CuCo2Li3O6 in C2/m, #12; SevenNet-0 (machine-learned potential); cell volume (24 atoms): 204.8 Å³
BiAlMg14 in P-6m2, #187; r2SCAN; cell volume: 360.0 Å³; number of atoms in the cell: 16; volume per atom: 22.50 Å³